Ti$_2$Fe$_2$CoRhAl$_2$ [P$\bar{4}$m2], 57Fe Mössbauer resonance by DFT-r2SCAN => average isomer shift relative to α-Fe 0.12 mm/s